Calculated properties

compound, symmetry, method, result
Cd3Cl4HgTl4, I-42m, HSE06 hybrid DFT, conventional cell volume 756.5 Å³; number of formula units Z 2; volume per atom 31.52 Å³
Cs2HgPbS4, C2, DFT-LDA, unit-cell volume (Z = 2) 488.4 Å³
Al3C3Y, P-31m, r2SCAN meta-GGA, conventional cell volume 185.9 Å³; number of formula units Z 2
Br8In3MnNa3, R-3m, r2SCAN+U+rVV10, cell volume V (hexagonal axes) 1404 Å³; number of formula units Z 3
N3PrW, R3c, r2SCAN meta-GGA, "cell volume (hexagonal axes, 30 atoms) 383.7 Å³"
Hf2Ir, I4/mcm, DFT-LDA, unit cell volume 226.0 Å³; number of formula units Z 4
Bi2FeO6Ru, R3, PET-OMat-S (machine-learned potential), "unit cell volume (hexagonal axes, Z = 3) 396.8 Å³; volume per atom 13.23 Å³"
Na2S3Zn2, P2_1/c, r2SCAN+rVV10, conventional cell volume 293.6 Å³; number of atoms in the cell 14; volume per atom 20.97 Å³
Al3Cu2Y, P6/mmm, MACE-MPA-0 (machine-learned potential), unit cell volume 100.6 Å³; number of formula units Z 1
CuF4Ni, P-42_1m, r2SCAN meta-GGA, cell volume V 132.6 Å³; number of atoms in the cell 12; volume per atom 11.05 Å³
wurtzite InSb, P63mc, PET-OMAD-S (machine-learned potential), conventional cell volume 138.4 Å³; number of formula units Z 2; volume per atom 34.60 Å³
CrMo2N4V, P-3m1, SevenNet-0 (machine-learned potential), unit cell volume (8 atoms) 75.01 Å³; volume per atom 9.376 Å³
RuPtAl2, Pmmm, GGA-PBEsol, volume of the conventional unit cell (4 atoms) 54.40 Å³; volume per atom 13.60 Å³
LiCu2P2, I4/mmm, PET-OMat-S (machine-learned potential), cell volume V 143.8 Å³; number of formula units Z 2; volume per atom 14.38 Å³
AcO6ScW, P312, optB88-vdW, cell volume V (Z = 1) 131.8 Å³; volume per atom 14.64 Å³
Ni2MnIn, Fm-3m, MACE-MPA-0 (machine-learned potential), unit-cell volume 224.4 Å³; number of formula units Z 4; volume per atom 14.03 Å³